{"formula": "monoclinic LiSeAsS", "sg": "Cm, No. 8", "case": "+0.5% (100) biaxial strain", "xc": "PBEsol", "onset of strong absorption (10 per μm) [eV]": 0.601, "reflectance at 589 nm [%]": 50.79, "refractive index at 589 nm": 2.550, "extinction coefficient at 589 nm": 2.850, "refractive index at 193 nm": 2.067, "extinction coefficient at 193 nm": 1.776}
{"formula": "Bi4O7", "sg": "P-1", "xc": "r²SCAN", "onset of strong absorption (10 per μm) [eV]": 2.329, "reflectance at 589 nm [%]": 23.87, "refractive index at 589 nm": 2.896, "extinction coefficient at 589 nm": 0.189, "refractive index at 193 nm": 2.281, "extinction coefficient at 193 nm": 1.637}